Computed values

Within r2SCAN+U, Li2Fe3F8 (lithium iron fluoride) (#212) is found to have a M_tot per f.u. of 12.00 μB.
Within r2SCANh, PbTiTeO6 (P-31c) is found to have a magnetic moment of 0.00 μB per formula unit.
Within r2SCAN+rVV10, CdGa4Bi4S (R3m) is found to have a total spin moment of 0.00 μB per formula unit.
Within r2SCAN, Be7C2N2 (#115) is found to have a magnetic moment of 0.00 μB per formula unit.
Nd4Cu3MoO12 (Pmn21) was studied in r2SCAN (remark: 4f moments left out), where its total magnetic moment equals 1.0 μB per formula unit.
Fe2Co4AlIn intermetallic (#129) was studied in r2SCAN (remark: another spin order may be lower), where its M_tot per f.u. equals 10.40 μB.
Within HSE06, Bi2Ga4O9 (Pbam) is found to have a total magnetic moment of 0.00 μB per formula unit.
potassium nitrate (KNO3) (#194) was studied in r2SCAN, where its total magnetic moment per formula unit equals 0.00 μB.
molysite (ferric chloride) (#148) was studied in r2SCAN+rVV10, where its magnetic moment equals 0.00 μB/formula unit.
Within r2SCAN+D3, hexagonal Laves phase TaFe2 is found to have a magnetic moment of 4.25 μB per formula unit.
Within r2SCAN, Sr2HfO4 (strontium hafnium oxide) (#55) is found to have a magnetic moment of 0.00 μB/formula unit.
Within r2SCAN, PdF2 (Pbca) is found to have a total spin moment of 0.00 μB/formula unit.
KNa5Nb2O8 (potassium sodium niobium oxide) (#1) was studied in r2SCAN, where its total spin moment per formula unit equals 0.00 μB.
Nb2IrCo intermetallic (#166) was studied in r2SCAN, where its total magnetic moment per formula unit equals 0.04 μB.
Within HSE06, Sr2InOsO6 (P21/c) is found to have a total spin moment per formula unit of 0.00 μB.
Within r2SCAN, ZnHfN (P1) is found to have a net magnetic moment of 0.00 μB per formula unit.